## Mn3O2F4 (C2)
r2SCAN+U results
electron DOS effective mass: 2.1 m_0
conduction band effective density of states N$_{c}$ at 300 K: 7.4e+19 per cm³
energy separation to the next conduction band of the same spin: 0.03 eV
absolute energy difference between the majority- and minority-spin conduction band edges: 2.69 eV
hole mass: 1.8 m_0
effective hole mass for density of states calculations: 3.4 m_0

## B4 Eu1 Ir4 (No. 86)
r2SCAN results
real relative permittivity (n² − k²) at 633 nm: 9.6
imaginary part of the dielectric function at 633 nm: 16

## N3 Sc4 Sn1 (No. 194)
HSE06 results
calculated energy gap including spin-orbit interaction: 0.00 eV

## BeZnSn2As4 (I-42m)
HSE06 results
calculated band gap: 0.80 eV

## largely disordered Zr$_{3}$Ir deposited on Al$_{2}$O$_{3}$, interfacial oxygen 7 nm⁻²
r2SCAN results
remark: a learned potential made the glass; this method failed its lab check
effective metal work function: 3.471 eV

## Fe2 Ni1 Rh1 (No. 65)
r2SCAN results
Fe–Ni nearest-neighbor distance: 2.56 Å
Fe–Rh nearest-neighbor distance: 2.56 Å

## Ba3 Pt1 Sr1 (No. 12)
r2SCAN+rVV10 results
5d-projected local density of states at the Fermi level per eV per barium atom: 0.63
4d-projected local density of states at the Fermi level per eV per strontium atom: 0.49
5d-projected local density of states at the Fermi level per eV per platinum atom: 0.033

## Au1 Ga2 La1 Mg1 (No. 44)
r2SCAN results
width of the hyperbolic region: 0.00 eV
interband ε$_{2}$ averaged over 800–2500 nm: 29

## Ca1 Pb4 S5 (No. 87)
HISS results
calculated band gap: 1.79 eV

## Sr$_{2}$BiCmO$_{6}$ (No. 14)
r2SCAN results
magnitude of the Bi quadrupole coupling constant: 40.3 MHz
Bi NQR frequency ν$_{NQR}$ (highest line): 6.39 MHz

## ordered Mo$_{3}$Ge$_{0.5}$Si$_{0.5}$ (No. 200)
r2SCAN results
remark: metallic, and in good metals electrons carry most of the heat
electronic part of the thermal conductivity at 300 K derived from the electrical resistivity via the W–F law: 51 W m-1 K-1
Pugh's ratio B/G: 1.92
longitudinal speed of sound: 6.80 km/s
S-wave velocity V$_{S}$: 3.77 km/s
average acoustic velocity: 4.20 km/s
θ$_{D}$: 510 K
minimal lattice thermal conductivity (k$_{min}$): 1.3 W m-1 K-1

## rhombohedral BaTiO$_{3}$(11-20) deposited on LaTaO$_{4}$(100)
r2SCAN+rVV10 results
work of interfacial separation: 1.34 J/m²
closest atomic contact across the interface: 2.36 Å
interface dipole (ID): 0.27 eV

## Ce1 Li2 Mo1 O4 (No. 119)
r2SCAN+U shifted to the HSE06 gap results
calculated onset–gap separation (E$_{onset}$ − E$_{gap}$): 0.31 eV
E$_{onset}$ (direct absorption, α = 10/μm): 5.16 eV
direct optical absorption coefficient α at λ = 589 nm: 0.00 per μm
photovoltaic efficiency limit of a 0.5 μm film from direct optical transitions: 6.8 %

## Ir3 Si2 (No. 164)
r2SCAN+SOC results
E$_{form}$: -0.64 eV per atom

## Ca3BiP (Pm-3m)
r2SCAN+rVV10 results
Pugh's ratio B/G: 1.34
longitudinal speed of sound: 4.62 km/s
S-wave velocity V$_{S}$: 2.83 km/s
average acoustic velocity: 3.12 km/s
θ$_{D}$: 295 K
minimal lattice thermal conductivity (k$_{min}$): 0.58 W m-1 K-1

## CuAl2O4 (Fd-3m)
r2SCAN0 results
remark: in its own antiferromagnetic order
net magnetization: 0.00 μ_B/atom